DFT-r2SCAN run on GdAl2 in P6/mmm (remark: other calculations of this phase find no net moment) finished: magnetic moment per formula unit = 7.28 μB
DFT-r2SCAN run on rhombohedral Hg₂N₄Zr₅ in R3̄m finished: magnetic moment per formula unit = 0.00 μB
DFT-PBE run on tetragonal GaMnNi₂ in I4/mmm finished: magnetic moment per formula unit = 4.1 μB
DFT-r2SCAN run on MgZrCo in Cmcm finished: magnetic moment per formula unit = 0.00 μB